{"compound": "Sc5Co4Sn", "space_group": "P4/mmm", "method": "MACE-MPA-0 (machine-learned potential)", "volume of the unit cell [Å³]": 167.6, "number of atoms in the cell": 10}
{"compound": "La4SbAs2Te", "space_group": "P2/m", "method": "DFT-r2SCAN", "volume of the unit cell [Å³]": 257.1, "number of atoms in the cell": 8}
{"compound": "Zr4AsTe5", "space_group": "C2/m", "method": "r²SCAN+rVV10", "volume of the unit cell [Å³]": 544.6, "number of formula units Z": 2}
{"compound": "C6H7NO2S", "space_group": "Pc", "method": "r²SCAN+rVV10", "volume of the unit cell (Z = 2) [Å³]": 324.7, "volume per atom [Å³]": 9.550}
{"compound": "ZrTa3Pt2Ge4", "space_group": "P1", "method": "DFT-PBEsol", "volume of the unit cell [Å³]": 165.7, "number of atoms in the cell": 10}
{"compound": "Os5Pt", "space_group": "Cmmm", "method": "DFT-r2SCAN", "volume of the unit cell (12 atoms) [Å³]": 170.6}
{"compound": "TiPtSi", "space_group": "F-43m", "method": "PW91", "volume of the unit cell (12 atoms) [Å³]": 205.6}
{"compound": "KNa2Cu3P2", "space_group": "R-3m", "method": "r²SCAN+rVV10", "volume of the unit cell (hexagonal axes, 24 atoms) [Å³]": 457.9}
{"compound": "alpha-cristobalite SiO2", "method": "BKS (force field)", "volume of the unit cell (Z = 4) [Å³]": 158.2}
{"compound": "K4CdAs2", "space_group": "R-3m", "method": "HSE06+D3", "volume of the unit cell (hexagonal axes) [Å³]": 755.8, "number of formula units Z": 3, "volume per atom [Å³]": 35.99}
{"compound": "In2Ga2AlAs5", "space_group": "Cm", "method": "DFT-PBE", "volume of the unit cell [Å³]": 517.7, "number of formula units Z": 2}
{"compound": "Cs3Li3Bi2", "space_group": "R-3m", "method": "DFT-PBEsol", "volume of the unit cell (hexagonal axes) [Å³]": 954.6, "number of atoms in the cell": 24, "volume per atom [Å³]": 39.78}
{"compound": "ZnSiN2", "space_group": "P-6m2", "method": "PBE+D3(BJ)", "volume of the unit cell [Å³]": 46.04, "number of atoms in the cell": 4, "volume per atom [Å³]": 11.51}
{"compound": "Ge2Si", "space_group": "I-4m2", "method": "DFT-r2SCAN", "volume of the unit cell (12 atoms) [Å³]": 261.4}
{"compound": "CaRe2B2", "space_group": "I4/mmm", "method": "DFT-PBE", "volume of the unit cell [Å³]": 167.4, "number of atoms in the cell": 10}
{"compound": "TaVSi", "space_group": "Pnma", "method": "DFT-PBE", "volume of the unit cell [Å³]": 176.4, "number of formula units Z": 4}
{"compound": "Sc3BN", "space_group": "R-3m", "method": "DFT-r2SCAN", "volume of the unit cell (hexagonal axes) [Å³]": 453.0, "number of formula units Z": 6, "volume per atom [Å³]": 15.10}
{"compound": "PdCl2", "space_group": "Pnnm", "method": "DFT-PBE", "volume of the unit cell (6 atoms) [Å³]": 193.7, "volume per atom [Å³]": 32.29}
{"compound": "Li3CrO4", "space_group": "Pmn21", "method": "r²SCAN+U", "volume of the unit cell [Å³]": 166.1, "number of formula units Z": 2}
{"compound": "γ-SrRh2As2", "method": "DFT-r2SCAN", "volume of the unit cell (10 atoms) [Å³]": 199.2, "volume per atom [Å³]": 19.92}
{"compound": "Li2VBiO6", "space_group": "R3", "method": "AM05", "volume of the unit cell (hexagonal axes) [Å³]": 336.1, "number of atoms in the cell": 30, "volume per atom [Å³]": 11.20}
{"compound": "TaTiW2", "space_group": "P4/mmm", "method": "DFT-PBEsol", "volume of the unit cell [Å³]": 64.24, "number of atoms in the cell": 4}
{"compound": "BaNiC", "space_group": "I4/mmm", "method": "DFT-r2SCAN", "volume of the unit cell (Z = 8) [Å³]": 513.4}
{"compound": "NaAlTe2", "space_group": "I4/mcm", "method": "r²SCAN+rVV10", "volume of the unit cell [Å³]": 458.7, "number of formula units Z": 4, "volume per atom [Å³]": 28.67}
{"compound": "Ta4N4Se3S", "space_group": "I4mm", "method": "PET-OMat-S (machine-learned potential)", "volume of the unit cell [Å³]": 332.5, "number of atoms in the cell": 24}
{"compound": "K2FeAuF6", "space_group": "Fm-3m", "method": "r²SCAN+U", "volume of the unit cell (40 atoms) [Å³]": 652.0}
{"compound": "LiCa2Ga", "space_group": "Fm-3m", "method": "DFT-r2SCAN", "volume of the unit cell (Z = 4) [Å³]": 417.8, "volume per atom [Å³]": 26.11}
{"compound": "CaLa2Au3Pb3", "space_group": "Imm2", "method": "DFT-r2SCAN", "volume of the unit cell [Å³]": 517.1, "number of formula units Z": 2, "volume per atom [Å³]": 28.73}
{"compound": "V4Ga3Al", "space_group": "Pm", "method": "DFT-r2SCAN", "volume of the unit cell [Å³]": 231.8, "number of atoms in the cell": 16}
{"compound": "Al2BP3", "space_group": "P3m1", "method": "DFT-PBEsol", "volume of the unit cell [Å³]": 104.5, "number of formula units Z": 1}
{"compound": "NbCu2", "space_group": "Immm", "method": "PET-OMat-S (machine-learned potential)", "remark": "doubtful: it relaxed to a cell whose proportions differ from the given one's by over 8%", "volume of the unit cell (Z = 2) [Å³]": 84.14}
{"compound": "Mg2GaSi", "space_group": "C2", "method": "DFT-r2SCAN", "volume of the unit cell (8 atoms) [Å³]": 153.4, "volume per atom [Å³]": 19.17}